DFT results

trigonal BaFePuO6 (space group P-31c, #163) | r2SCAN+U | oxygen electric field gradient (Vzz) 4.52 ×10²¹ V/m² | quadrupole asymmetry parameter for oxygen 0.69 | O quadrupolar coupling constant CQ (absolute value) 2.80 MHz | highest nuclear quadrupole resonance frequency of oxygen 0.779 MHz
tetragonal CaHf2Pd9 (space group P4/mmm, #123) | r2SCAN meta-GGA | calcium electric field gradient (Vzz) 0.28 ×10²¹ V/m² | quadrupole asymmetry parameter for calcium 0.00 | Ca quadrupolar coupling constant CQ (absolute value) 0.281 MHz | highest nuclear quadrupole resonance frequency of calcium 0.060 MHz | hafnium electric field gradient (Vzz) -0.70 ×10²¹ V/m² | quadrupole asymmetry parameter for hafnium 0.00
Ac2NpO6 (space group Pnnm) | r2SCAN+U | actinium electric field gradient (Vzz) 25.2 ×10²¹ V/m² | quadrupole asymmetry parameter for actinium 0.73
rhombohedral Cs3EuF6 (space group R-3m, #166) | r2SCAN meta-GGA | fluorine electric field gradient (Vzz) 0.53 ×10²¹ V/m² | quadrupole asymmetry parameter for fluorine 0.96
monoclinic C12H16CaCl2N4O4 (space group C2/c, #15) | r2SCAN+rVV10 | calcium electric field gradient (Vzz) -2.43 ×10²¹ V/m² | quadrupole asymmetry parameter for calcium 0.04 | Ca quadrupolar coupling constant CQ (absolute value) 2.40 MHz | highest nuclear quadrupole resonance frequency of calcium 0.514 MHz | chlorine electric field gradient (Vzz) -2.17 ×10²¹ V/m² | quadrupole asymmetry parameter for chlorine 0.65
monoclinic Sc8IrZn2 (space group C2/m, #12) | r2SCAN meta-GGA | zinc electric field gradient (Vzz) -4.36 ×10²¹ V/m² | quadrupole asymmetry parameter for zinc 0.36 | Zn quadrupolar coupling constant CQ (absolute value) 12.9 MHz | highest nuclear quadrupole resonance frequency of zinc 3.76 MHz
trigonal Ti4Ga2CO (space group P-3m1, #164) | r2SCAN meta-GGA | gallium electric field gradient (Vzz) -14.7 ×10²¹ V/m² | quadrupole asymmetry parameter for gallium 0.00 | Ga quadrupolar coupling constant CQ (absolute value) 60.8 MHz | highest nuclear quadrupole resonance frequency of gallium 30.4 MHz | carbon electric field gradient (Vzz) 0.30 ×10²¹ V/m² | quadrupole asymmetry parameter for carbon 0.00
trigonal Hf3V8W (space group P3m1, #156) | r2SCAN meta-GGA | tungsten electric field gradient (Vzz) -2.38 ×10²¹ V/m² | quadrupole asymmetry parameter for tungsten 0.00
monoclinic NaAg2I3 (space group Cc, #9) | r2SCAN+rVV10 | sodium electric field gradient (Vzz) -0.14 ×10²¹ V/m² | quadrupole asymmetry parameter for sodium 0.67 | Na quadrupolar coupling constant CQ (absolute value) 0.353 MHz | highest nuclear quadrupole resonance frequency of sodium 0.189 MHz
Co4RuAl5 (space group P4/mmm) | r2SCAN meta-GGA | ruthenium electric field gradient (Vzz) 3.08 ×10²¹ V/m² | quadrupole asymmetry parameter for ruthenium 0.74 | Ru quadrupolar coupling constant CQ (absolute value) 34.2 MHz | highest nuclear quadrupole resonance frequency of ruthenium 9.45 MHz
apatite-type Ba5Os3O15Cl | r2SCAN meta-GGA | chlorine electric field gradient (Vzz) 0.22 ×10²¹ V/m² | quadrupole asymmetry parameter for chlorine 0.00 | Cl quadrupolar coupling constant CQ (absolute value) 0.437 MHz | highest nuclear quadrupole resonance frequency of chlorine 0.219 MHz
hexagonal Ca3CuIn3Sn2 (space group P-62m, #189) | r2SCAN meta-GGA | calcium electric field gradient (Vzz) -0.97 ×10²¹ V/m² | quadrupole asymmetry parameter for calcium 0.47 | Ca quadrupolar coupling constant CQ (absolute value) 0.959 MHz | highest nuclear quadrupole resonance frequency of calcium 0.201 MHz | copper electric field gradient (Vzz) 0.52 ×10²¹ V/m² | quadrupole asymmetry parameter for copper 0.00
monoclinic C15H12FN3O (space group P21, #4) | r2SCAN+rVV10 | oxygen electric field gradient (Vzz) -17.9 ×10²¹ V/m² | quadrupole asymmetry parameter for oxygen 0.26 | O quadrupolar coupling constant CQ (absolute value) 11.1 MHz | highest nuclear quadrupole resonance frequency of oxygen 3.28 MHz | fluorine electric field gradient (Vzz) 27.2 ×10²¹ V/m² | quadrupole asymmetry parameter for fluorine 0.23
rhombohedral Y8GaP3Se4 (space group R-3m, #166) | r2SCAN meta-GGA | gallium electric field gradient (Vzz) -0.51 ×10²¹ V/m² | quadrupole asymmetry parameter for gallium 0.00 | Ga quadrupolar coupling constant CQ (absolute value) 2.09 MHz | highest nuclear quadrupole resonance frequency of gallium 1.04 MHz | phosphorus electric field gradient (Vzz) -0.61 ×10²¹ V/m² | quadrupole asymmetry parameter for phosphorus 0.80
rhombohedral Na2LiCrCl6 (space group R3, #146) | r2SCAN+U | lithium electric field gradient (Vzz) 0.012 ×10²¹ V/m² | quadrupole asymmetry parameter for lithium 0.00 | Li quadrupolar coupling constant CQ (absolute value) 0.012 MHz | highest nuclear quadrupole resonance frequency of lithium 0.006 MHz | chromium electric field gradient (Vzz) -0.069 ×10²¹ V/m² | quadrupole asymmetry parameter for chromium 0.00
Ca2PdCu3Ge4 (space group P-4m2) | r2SCAN meta-GGA | calcium electric field gradient (Vzz) 0.61 ×10²¹ V/m² | quadrupole asymmetry parameter for calcium 0.39 | Ca quadrupolar coupling constant CQ (absolute value) 0.604 MHz | highest nuclear quadrupole resonance frequency of calcium 0.128 MHz | palladium electric field gradient (Vzz) 2.01 ×10²¹ V/m² | quadrupole asymmetry parameter for palladium 0.00
tetragonal Na5Pr4Ge4O16F (space group I-4, #82) | r2SCAN meta-GGA | germanium electric field gradient (Vzz) 3.54 ×10²¹ V/m² | quadrupole asymmetry parameter for germanium 0.26 | Ge quadrupolar coupling constant CQ (absolute value) 16.8 MHz | highest nuclear quadrupole resonance frequency of germanium 2.78 MHz | fluorine electric field gradient (Vzz) -3.78 ×10²¹ V/m² | quadrupole asymmetry parameter for fluorine 0.00
orthorhombic Cr5Mn6Al (space group Cmmm, #65) | r2SCAN meta-GGA | aluminum electric field gradient (Vzz) 0.31 ×10²¹ V/m² | quadrupole asymmetry parameter for aluminum 0.01 | Al quadrupolar coupling constant CQ (absolute value) 1.09 MHz | highest nuclear quadrupole resonance frequency of aluminum 0.327 MHz
triclinic SrFe(SeO4)2 (space group P-1, #2) | r2SCAN+U | selenium electric field gradient (Vzz) -1.19 ×10²¹ V/m² | quadrupole asymmetry parameter for selenium 0.68
TmMo2SbO9 (space group C2/c) | r2SCAN meta-GGA | antimony electric field gradient (Vzz) -39.8 ×10²¹ V/m² | quadrupole asymmetry parameter for antimony 0.07 | Sb quadrupolar coupling constant CQ (absolute value) 522 MHz | highest nuclear quadrupole resonance frequency of antimony 157 MHz
RbGdHgSe3 (space group Cmcm) | r2SCAN+rVV10 | rubidium electric field gradient (Vzz) 1.20 ×10²¹ V/m² | Rb quadrupolar coupling constant CQ (absolute value) 3.86 MHz | highest nuclear quadrupole resonance frequency of rubidium 1.95 MHz | gadolinium electric field gradient (Vzz) 7.99 ×10²¹ V/m²
monoclinic Na3Sc2InSe6 (space group C2/m, #12) | r2SCAN meta-GGA | scandium electric field gradient (Vzz) 0.033 ×10²¹ V/m² | quadrupole asymmetry parameter for scandium 0.94 | Sc quadrupolar coupling constant CQ (absolute value) 0.178 MHz | highest nuclear quadrupole resonance frequency of scandium 0.035 MHz | indium electric field gradient (Vzz) -0.30 ×10²¹ V/m² | quadrupole asymmetry parameter for indium 0.04
Ag3PO4 (space group Pmn21) | r2SCAN meta-GGA | phosphorus electric field gradient (Vzz) -0.60 ×10²¹ V/m² | quadrupole asymmetry parameter for phosphorus 0.29
Mg4TaRh5 (space group P4/mmm) | r2SCAN meta-GGA | tantalum electric field gradient (Vzz) 8.34 ×10²¹ V/m² | quadrupole asymmetry parameter for tantalum 0.00 | Ta quadrupolar coupling constant CQ (absolute value) 639 MHz | highest nuclear quadrupole resonance frequency of tantalum 137 MHz